[DFT-r2SCAN] cubic MoV₂W (#216): magnetic moment per formula unit = 0.00 μB
[DFT-r2SCAN] trigonal LiNbO₃: magnetic moment per formula unit = 0.00 μB